Simulation summary

Calculations on β-NaFeO2-type LiInS₂ with r2SCAN yield a one-dimensional √⟨u²⟩ for Li at 0 K of 9.2 pm, a one-dimensional √⟨u²⟩ for Li at room temperature of 14.4 pm, a one-dimensional √⟨u²⟩ for S at 0 K of 5.5 pm, a one-dimensional √⟨u²⟩ for S at room temperature of 11.3 pm, a one-dimensional √⟨u²⟩ for In at 0 K of 4.2 pm and a one-dimensional √⟨u²⟩ for In at room temperature of 11.2 pm.

Calculations on AgZn₂AlTe₄ (space group I4̄2m) with r2SCAN yield a one-dimensional √⟨u²⟩ for Te at 0 K of 4.0 pm and a one-dimensional √⟨u²⟩ for Te at room temperature of 11.0 pm.